ordered In₀.₂₅Al₀.₇₅As [No. 215], substitutional vanadium impurity at the indium site by r2SCAN with HSE06 band edges => unpaired-spin count for q = +1 1, unpaired-spin count for q = 0 2, unpaired-spin count for q = -1 3
YSc2N3 [P-3m1], Y vacancy, in the growth that favours it most by r2SCAN with HSE06 band edges => formation energy in the +3 charge state with the Fermi level at the valence band maximum 5.31 eV, formation energy in the +2 charge state with the Fermi level at the valence band maximum 5.84 eV, formation energy in the +1 charge state with the Fermi level at the valence band maximum 6.39 eV, formation energy in the -3 charge state with the Fermi level at the valence band maximum 6.49 eV
pyrophanite (MnTiO₃) [No. 148], at a temperature of 300 K by r2SCAN+U => a-axis lattice thermal conductivity of a single 100 nm grain 5.6 W m-1 K-1, intragrain lattice thermal conductivity along b for a grain size of 100 nm 5.6 W m-1 K-1, intragrain lattice thermal conductivity along c for a grain size of 100 nm 4.6 W m-1 K-1
(110)-oriented Ni4 Ru1 surface [No. 87], film thickness 7.9 Å by DFT (r2SCAN) => mean nearest-neighbour distance 2.415 Å, film thickness measured between the outermost atomic centers 6.872 Å, shortest interatomic distance d_min 2.389 Å
P2 S6 Zn1 [No. 15] by DFT (r2SCAN) => B_0 28 GPa
Eu2 I5 K1 [No. 14], at a temperature of 300 K by r2SCAN+rVV10 => phononic part of the thermal conductivity for heat flow along the crystallographic a axis 0.33 W m-1 K-1, κ_L,b 0.41 W m-1 K-1, lattice thermal conductivity κ_l in the c direction 0.38 W m-1 K-1
W2RhIr9 [P4/mmm] by DFT (r2SCAN) => density of states at the Fermi energy 0.72 per eV per atom
In2AsP [Cmmm] by r2SCAN+rVV10 => net magnetic moment μ 0.00 μB/atom
Mg2InIrO6 [R3] by DFT (r2SCAN) => B_0 170 GPa
B6 Ce5 Fe2 [No. 166] by DFT (r2SCAN) => μ_0M 0.049 T, spin polarization P at the Fermi energy -3 %
Al1 B3 Ni6 [No. 36] by DFT (r2SCAN) => atomic volume 9.5 Å³ per atom
Hg2 O3 Te1 [No. 28] by r2SCAN+rVV10 => CBM effective mass 0.64 m₀